First-principles data

r2SCAN+rVV10 run on Cs8OCl3F3 (space group R-3m) finished: unit-cell volume (hexagonal axes, 45 atoms) = 1550 Å³
DFT (PBEsol) run on PdCs2F3I (space group Amm2, orthorhombic) finished: conventional cell volume (14 atoms) = 362.2 Å³, volume per atom = 25.87 Å³
DFT (PBEsol) run on ordered Mg0.2Cd0.8Se0.6Te0.4 (space group R3m, rhombohedral) finished: conventional cell volume (hexagonal axes) = 903.8 Å³, number of atoms in the cell = 30
DFT (PBE) run on In3PAsSb (space group Cm) finished: volume of the unit cell (Z = 4) = 737.9 Å³
r2SCAN+U run on manganochromite (Cr2MnO4) finished: conventional cell volume = 603.1 Å³, number of atoms in the cell = 56
PET-OMat-S (machine-learned potential) run on Hf-Pt-Ni compound Hf2PtNi (space group P2_1/m, monoclinic) finished: unit cell volume (8 atoms) = 141.1 Å³
HSE06 hybrid DFT run on YPdSb2 (space group P4/nmm) finished: unit-cell volume = 186.5 Å³, number of atoms in the cell = 8
BLYP run on ScCuS2 (scandium copper sulfide) (space group P3m1, trigonal) finished: unit cell volume (Z = 1) = 78.03 Å³